First-principles data

At the DFT-PBEsol level, GaAl3In2P6 (P1, triclinic) shows a volume of the unit cell of 262.4 Å³ and a number of atoms in the cell of 12. According to SevenNet-l3i5+D3(BJ) (machine-learned potential), KCdCO3F (P-6m2) has a volume of the unit cell (7 atoms) of 100.2 Å³. According to r2SCAN+U+rVV10, WI2Cl2 (Cmmm, orthorhombic) has a volume of the unit cell of 306.7 Å³ and a number of atoms in the cell of 10. At the DFT-PBEsol level, rock salt rubidium iodide (Fm-3m, cubic) shows a volume of the unit cell (Z = 4) of 389.0 Å³. According to DFT-PBEsol, Ga3AlAs3P (R3m) has a volume of the unit cell (hexagonal axes, 24 atoms) of 529.5 Å³ and a volume per atom of 22.06 Å³. According to DFT (r2SCAN), Pt3Mn (P4/mmm, tetragonal) has a volume of the unit cell of 59.89 Å³ and a number of formula units Z of 1. At the DFT (r2SCAN) level, MoZnN2 (P6_3/mmc, hexagonal) shows a volume of the unit cell (8 atoms) of 78.16 Å³ and a volume per atom of 9.770 Å³. At the PET-MAD-S 1.6 (machine-learned potential) level, InCuCd2S4 (I-42m, tetragonal) shows a volume of the unit cell (16 atoms) of 371.5 Å³. According to r2SCAN+rVV10, Sr2NiCuSb2 (P-6m2) has a volume of the unit cell of 152.1 Å³ and a number of atoms in the cell of 6. According to r2SCAN+U+rVV10, MnCdGeO4 (Pnma, orthorhombic) has a volume of the unit cell (Z = 4) of 357.6 Å³. According to r2SCAN+D3(BJ)-ATM, Na2SnCl6 (P-31m) has a volume of the unit cell (Z = 1) of 221.8 Å³. According to DFT-PBEsol, Al2GaSc2N5 (R3m, rhombohedral) has a volume of the unit cell (hexagonal axes) of 290.1 Å³ and a number of atoms in the cell of 30.